Compound	Symmetry	System	Theory	Result
Mo3S4Se4Ti	#156	point defect Br_S (site 1 of 4), substituted fraction x = 1/16	HISS	average DOS within approximately ±0.4 eV of the Fermi level 0.141 states/eV per atom
C2CdN4Sr	#63	-	r²SCAN	formation energy per atom -0.50 eV per atom
CNa2O7SSn	#11	-	r²SCAN	theoretical smallest direct gap including spin–orbit coupling (SOC) 4.22 eV
IrMnNiScY	#14	-	r²SCAN	formation energy per atom -0.60 eV per atom
La4B4Br5	C2/m	(001) surface, ending in half a plane of Br over Br and La	r²SCAN+rVV10	average surface stress (fxx + fyy)/2 (positive in tension) -0.1 N/m
α-zinc metaphosphate	-	(010)-oriented surface, top layer 2 O, then Zn, from the bulk band edges	r²SCAN	surface electron affinity (EA) 4.44 eV
ZrMoGe (zirconium molybdenum germanide)	#62	-	r²SCAN	surface energy of the most stable facet and termination 1.90 J m-2; work function Φ for the most stable facet and termination 4.19 eV
C11H15ClN4	#4	-	r²SCAN+rVV10	elastic constant C44 3.7 GPa; elastic constant C55 2.8 GPa; elastic constant C66 6.4 GPa; elastic constant C15 0.3 GPa; elastic constant C25 0.4 GPa; elastic constant C35 1.0 GPa